DFT results

According to MACE-MPA-0 (machine-learned potential), tetragonal MoFe₂Ni (P4/mmm) (at 2.5 GPa) has a lowest optical phonon at the zone centre (negative if imaginary) of 146.0 cm⁻¹.
According to r2SCAN+U, orthorhombic iron orthovanadate (Pnc2) has a hole mass (along b) of 2.0 m_e, a hole mass (along c) of 2.3 m_e and a hole mass (along a) of 3.0 m_e.